First-principles data

At the HSE06 level, S segregated on the Si site at the C49-TiSi2(010)/Si(001) contact interface (1.69×10¹⁴ per cm²) (remark: a nearly equal site gives another shift; the contact is strongly strained; the reference site may not be converged; an idealized interface; the same calculation in r2SCAN failed its lab check) shows an E_seg (from bulk Si) of -3.39 eV, an impurity segregation energy at the interface with respect to the C49-TiSi2 bulk of -2.57 eV and an impurity energy difference between bulk C49-TiSi2 and bulk Si, E(C49-TiSi2) − E(Si) of -0.82 eV. According to HSE06, Zn2MnNpO6 (R-3) has a calculated E_g^dir of 1.79 eV. According to a learned potential, amorphous Si57Al43 oxynitride with 33% N has a mass density ρ_m of 2.767 g cm⁻³, an atomic density (N) of 82.544 atoms/nm³ and an average coordination number of the cations of 4.122. According to r²SCAN, Reuss's bound at 300 K, Al2FeU (No. 63) has a bulk modulus in the Reuss approximation at T = 300 K from the r2SCAN meta-GGA of 97.3 GPa. According to r2SCAN, V6CrCo (Pm-3) has an optical absorption per unit volume of a small spherical particle in water between 400 and 700 nm of 10 μm²/μm³ and an optical absorption per unit volume of a small spherical particle in water between 700 and 1350 nm of 2.6 μm²/μm³. At the r2SCAN level, Rh3Ta (No. 166) shows a DOS at E_F of 0.50 per eV per atom. At the r²SCAN+SOC level, α-bismuth selenide (remark: The undoped crystal's own electrons and holes change the coefficient by 10 μV/K or more up to 10¹⁸ per cm³ at 300 K, up to 10¹⁹ at 600 K and up to 10²⁰ at 900 K, and the second set's often at heavier doping and lower temperature too. Those values, of which some even have their sign reversed, hang on the gap, and on giving electrons and holes the same relaxation time. r2SCAN usually makes a gap too narrow. HSE06 gives these bands a gap of 0.09 eV) shows an intrinsic Seebeck coefficient at 300 K with DOS scattering of -63 μV K⁻¹, an intrinsic Seebeck coefficient at 600 K with DOS scattering of -65 μV K⁻¹ and an intrinsic Seebeck coefficient at 900 K with DOS scattering of -60 μV K⁻¹. At the r2SCAN level, ZrHf2Sc (No. 44) shows a main component V_zz of the EFG tensor at Sc of -1.45 ×10²¹ V/m², a η of the EFG at Sc of 0.86, a magnitude of C_Q(Sc) of 7.71 MHz, a frequency of the uppermost Sc NQR line of 1.52 MHz, a main component V_zz of the EFG tensor at Hf of 17.2 ×10²¹ V/m² and a η of the EFG at Hf of 0.03. According to r²SCAN+U+rVV10, CuAl(SO4)2Cl·14H2O (P-1) has a S 3p orbital occupancy per atom of 1.2, a mean energy of the filled sulfur 3p states measured from the valence band edge of -5.87 eV, a Cl 3p orbital occupancy per atom of 5.6, a mean energy of the filled chlorine 3p states measured from the valence band edge of -0.51 eV, an O 2p orbital occupancy per atom of 5.0 and a mean energy of the filled oxygen 2p states measured from the valence band edge of -3.63 eV. At the r2SCAN level, PdRu5Zr6 (No. 71) shows an intensity reflection coefficient at 450 nm of 47 %, an intensity reflection coefficient at 550 nm of 46 %, an intensity reflection coefficient at 633 nm of 51 % and an intensity reflection coefficient at 650 nm of 52 %. According to HSE06, the Ag 3d5/2 core level of AgAlS2 (P3m1) has an E_B measured from E_VBM of 365.05 eV. At the r²SCAN+rVV10 level, the v_O^{×} defect (site 3 of 5) in lutetium pyrosilicate (Lu2Si2O7) (No. 11) (44-atom cell, from the pure elements) shows a ΔE_f of 6.00 eV. At the r2SCAN level, Cr3CoMg2S8 (No. 166) shows a Néel temperature T_N of 79 K, a mean-field transition temperature T_MF of 145 K, a Curie-Weiss temperature θ_CW of 114 K, a spin wave (SW) bandwidth W_SW of 43 meV and a maximum magnon velocity of 2.4 km/s. According to HSE06, Cu3MgB (No. 38) has a frequency of the lowest Γ-point optical mode (negative values denote imaginary frequencies) of 59.12 cm-1. According to r2SCAN, ZrScN2 (No. 123) has an RMS Fermi velocity v_F,rms of 9.43 10⁵ m/s, an a-axis plasma energy ħω_p of 6.55 eV, a b-axis plasma energy ħω_p of 6.55 eV and a ħω_p,c of 6.50 eV. At the r2SCAN level, NpCa3Na2S6 (No. 12) shows a m_h* along [101] of 2.7 mₑ and a m_h* along [10−1] of 33 mₑ. According to r2SCAN, FeRh5Ga4 (P4/mmm) has a single-crystal elastic constant C11 of 302 GPa, a single-crystal elastic constant C12 of 167 GPa, a single-crystal elastic constant C13 of 167 GPa, a single-crystal elastic constant C33 of 305 GPa, a single-crystal elastic constant C44 of 91.3 GPa and a single-crystal elastic constant C66 of 96.1 GPa. According to r2SCAN, MnNdGe (No. 129) has a ⟨V_Bader⟩(Nd) of 23.3 Å³, a ⟨V_Bader⟩(Mn) of 14.8 Å³ and a ⟨V_Bader⟩(Ge) of 26.9 Å³. At the r²SCAN+rVV10 level, Ba2AgSi (R3m) shows a D_calc of 4.36 g cm⁻³. According to PBEsol, In6Mn3Zr (No. 6) has a density of states within about 0.4 eV of the Fermi energy of 0.610 states/eV per atom, a degree of spin polarisation around E_F of -21.01 %, a maximum atom-resolved spin moment of 3.460 Bohr magnetons and a mixing enthalpy with respect to P4/m Mn2In3 and P4/m Zr2In3 of 3.740 meV per atom. At the r2SCAN level, NiAsS (P21/c) shows a resistivity–mean free path product along the worst axis of 49.3 ×10⁻¹⁶ Ω m². At the r²SCAN+rVV10 level, CdRbBr2F (No. 11) shows a shortest Cd–F distance of 2.13 Å, a shortest Rb–F distance of 2.65 Å and a shortest Cd–Br distance of 2.74 Å. At the r2SCAN level, Pt4Ta3 (No. 139) (remark: metallic, and in good metals electrons carry most of the heat) shows a K/G of 2.81, a longitudinal elastic wave velocity (v_l) of 4.47 km/s, a transverse speed of sound of 2.19 km/s, a Debye-averaged speed of sound of 2.46 km/s, a Debye temperature of 288 K and a minimum lattice contribution to the thermal conductivity of 0.76 W/(m·K). At the r2SCAN level, the Al4IrNiSc2 (100) surface (No. 38) (terminated by Al over ScNi and, on the other side, terminated by Al over ScIr) shows an average surface energy of 1.86 J/m2 and a mean direction-averaged surface stress (tensile positive) of 1.7 N/m. According to r2SCAN, Ni4HoAs2 (No. 136) has a real dielectric function ε_1(633 nm) of -2.3 and an ε_2 at 633 nm of 15. According to r²SCAN+rVV10, GaCuTeSe (No. 24) (at 300 K) has a median mean free path of heat carriers of 170 nm, a median v_g of heat-carrying phonons of 2.1 km/s and a κ-weighted median phonon relaxation time of 75 ps. According to r²SCAN+rVV10, ZrYSb2 (No. 166) has a resistivity–mean free path product along the worst axis of 19.3 ×10⁻¹⁶ Ω m². According to r2SCAN, strontium orthostannate (Sr2SnO4) (No. 55) has a Sr a-axis RMS displacement at 298 K of 0.072 Å, a u_rms(Sr) along b at 298 K of 0.085 Å, a root-mean-square displacement of strontium along the c axis at 298 K of 0.070 Å, a Sn a-axis RMS displacement at 298 K of 0.067 Å, a u_rms(Sn) along b at 298 K of 0.060 Å and a root-mean-square displacement of tin along the c axis at 298 K of 0.061 Å. At the HSE06 level, CuScS2 (C2/m) shows an optical dielectric constant of 7.49, a refractive index (RI) of 2.74, an optical birefringence of 0.094, an electronic zero-frequency reflectivity R(0) of 0.216 and an electronic polarizability of 11.9 Å³ per formula unit. According to PBEsol, K2AcBiS4 (P2/m) (remark: doubtful) has an electron band mass of 0.40 mₑ. According to r²SCAN+SOC, In2Ba3As4 (No. 15) has a magnitude of the valence-band spin splitting of 0.00 meV, a linear spin-splitting coefficient for holes of 0.00 eV Å, a conduction-band spin splitting Δ_c of 0.00 meV and a spin-splitting parameter α of the conduction band of 0.00 eV Å. According to r2SCAN, Mn3C2 (No. 167) has an unscreened intraband plasma energy of 3.28 eV, a lowest principal unscreened plasma frequency of 2.86 eV, a lowest plasmon energy of 12.85 eV, a fraction of incident sunlight absorbed by an opaque specimen of 46 %, a T_vis of a 10 nm film of 21 % and a hyperbolic bandwidth of 0.00 eV.